{"formula": "Cu3 Ni2", "sg": "Immm, No. 71", "xc": "PBEsol", "net magnetic moment [μB/formula unit]": 0.12}
{"formula": "Br2 Mn1 O2 Ti1", "sg": "Pmm2, No. 25", "xc": "rev-vdW-DF2", "remark": "another spin order may be lower", "net magnetic moment [μB/formula unit]": 5.00}